compound, symmetry, method, remark, result
Sr3Zr2O7, "I4/mmm, #139", MACE-MPA-0 (machine-learned potential), -, unit cell volume 370.9 Å³; number of atoms in the cell 24
Cu3Au-type TiIr3, -, PET-OMAD-S (machine-learned potential), -, unit cell volume (4 atoms) 56.23 Å³; volume per atom 14.06 Å³
Ga3C, "R-3m, #166", PET-OMat-S (machine-learned potential), -, unit cell volume (hexagonal axes) 177.9 Å³; number of formula units Z 3
Ta3V2CN4, "P3m1, #156", SG4, -, unit cell volume (10 atoms) 99.23 Å³
SrCu3S2O2, Amm2, WC, doubtful: it relaxed to a cell whose proportions differ from the given one's by over 8%, unit cell volume (Z = 2) 270.3 Å³
Sr2PbSb2, "Cmc21, #36", DFT (r2SCAN), -, unit cell volume 715.8 Å³; number of atoms in the cell 20
Ga4P2AsSb, "P3m1, #156", DFT (r2SCAN), -, unit cell volume 183.3 Å³; number of atoms in the cell 8
Mg8N4HF3, "R-3m, #166", DFT-PBEsol, -, "unit cell volume (hexagonal axes, 48 atoms) 529.4 Å³"
Zr2NbPd, "P4/mmm, #123", SCAN, -, unit cell volume 76.46 Å³; number of atoms in the cell 4
CaUNbO6, P-31c, r2SCAN+U, -, unit cell volume 257.8 Å³; number of atoms in the cell 18
EuB2O4, C2/c, DFT (r2SCAN), -, unit cell volume 341.0 Å³; number of formula units Z 4; volume per atom 12.18 Å³
In2GaAl2As5, "R3m, #160", PET-MAD-S 1.6 (machine-learned potential), -, "unit cell volume (hexagonal axes, 30 atoms) 751.7 Å³"
Zr4CuZn, "I422, #97", DFT (r2SCAN), -, unit cell volume (Z = 2) 234.1 Å³; volume per atom 19.51 Å³
Fe3Cu5, "P2/m, #10", DFT-PBEsol, "doubtful: the cells may be in different spin or electronic states, so their differences needn't come from the stated change", unit cell volume (8 atoms) 90.98 Å³
cubic WO3, -, DFT-PBEsol, -, unit cell volume (Z = 1) 54.92 Å³
Ti2NiAl3, P63/mmc, DFT (r2SCAN), -, unit cell volume 177.8 Å³; number of formula units Z 2
Y2In3AlN6, Cm, PET-OMAD-S (machine-learned potential), -, unit cell volume (24 atoms) 301.6 Å³
Rb2CdHgF6, "Fm-3m, #225", DFT-PBE, -, unit cell volume (40 atoms) 760.9 Å³
rock-salt HfC, Fm-3m, DFT-PBE, -, unit cell volume (Z = 4) 98.61 Å³; volume per atom 12.33 Å³
Rb2SrWO5, "Cmcm, #63", DFT (r2SCAN), -, unit cell volume (36 atoms) 644.8 Å³
LaYRu2Ga2, "P-3m1, #164", DFT (r2SCAN), -, unit cell volume 125.5 Å³; number of formula units Z 1; volume per atom 20.92 Å³
GdInS2, R-3m, MACE-MPA-0 (machine-learned potential), -, unit cell volume (hexagonal axes) 322.7 Å³; number of atoms in the cell 12
SnGeO4, "P2, #3", DFT-PBE, -, unit cell volume 308.0 Å³; number of formula units Z 3; volume per atom 17.11 Å³
Li6B4O9, P21/c, DFT (r2SCAN), -, unit cell volume (76 atoms) 703.0 Å³
Ca6Se3Te2S, "C2/m, #12", DFT (LDA), -, unit cell volume (24 atoms) 623.9 Å³; volume per atom 26.00 Å³
ZrPtP, "P-6m2, #187", DFT (r2SCAN), -, unit cell volume (3 atoms) 51.03 Å³
PtRuGeSi, Pmc21, DFT-PBE, -, unit cell volume (8 atoms) 121.2 Å³; volume per atom 15.15 Å³
KSi3AsSe5, "Cm, #8", DFT (r2SCAN), -, unit cell volume 610.4 Å³; number of atoms in the cell 20; volume per atom 30.52 Å³
NiTi(PO4)2, C2/m, r2SCAN+U, -, unit cell volume 259.2 Å³; number of atoms in the cell 24
Hg5S4Se, "I4/mmm, #139", DFT (r2SCAN), -, unit cell volume (20 atoms) 434.2 Å³; volume per atom 21.71 Å³
In2Ga3As4P, Cm, hybrid DFT (HSE06), -, unit cell volume 489.5 Å³; number of formula units Z 2; volume per atom 24.47 Å³
stannite Cu2HgSnS4, -, GAM, -, unit cell volume (16 atoms) 368.1 Å³